Calculated properties

Q: What does HSE06 give for MgV₂O₂(PO₄)₂ (#1)?
A: The calculated band gap is 2.50 eV.

Q: What does r²SCAN with HSE06 band edges give for a S atom occupying a N lattice site (SN) in lithium azide (LiN₃) (#12) (site 4i at 0.38 0 0.26) (remark: further charges may be stable)?
A: The zero phonon line (hole capture at charge -1) is 2.70 eV, the relaxation energy (hole capture at charge -1) is 1.17 eV, the mean phonon energy (hole capture at charge -1) is 69 meV, the lower bound on the Huang Rhys factor (hole capture at charge -1) is 16.8, the classical barrier to nonradiative capture (hole capture at charge -1) is 0.50 eV and the emission peak if radiative (hole capture at charge -1) is 1.53 eV.

Task: estimate the r²SCAN+rVV10 result for P63/mmc Mg(10-11) on Pm-3m CsBr(110).
Answer: shortest distance across 2.91 Å and interface dipole 1.47 eV

Q: What does r²SCAN+SOC give for V₂ZnAl (#123)?
A: The orbital moments (spins along c, V) is -0.019 μB and the orbital moments (spins along a, V) is -0.017 μB.

Task: estimate the r²SCAN result for Cu2AsS3 (Cmc21).
Answer: wavelength (dip in reflectance) 630 nm and reflectance (dip in reflectance) 17 %

Q: What does r²SCAN give for Na2BaMg(PO4)2 (P-3) (at 300 K)?
A: The median free path (heat carriers) is 4.2 nm, the median speed (heat carriers) is 2.6 km/s and the median lifetime (heat carriers) is 1.9 ps.

Q: What does r²SCAN+U give for K₂Pu₂O₇ (#11)?
A: The electrons per atom (filled shells, K 3p) is 6.0, the band centre from the valence band top (filled shells, K 3p) is -12.39 eV, the electrons per atom (filled shells, Pu 6d) is 1.5, the band centre from the valence band top (filled shells, Pu 6d) is -3.97 eV, the electrons per atom (filled shells, Pu 5f) is 4.7 and the band centre from the valence band top (filled shells, Pu 5f) is -2.44 eV.

Task: estimate the r²SCAN result for CsCu₃TiS₄ (#11).
Answer: mean Bader basin volume (Cs) 38.8 Å³, mean Bader basin volume (Cu) 13.1 Å³, mean Bader basin volume (Ti) 9.8 Å³ and mean Bader basin volume (S) 28.8 Å³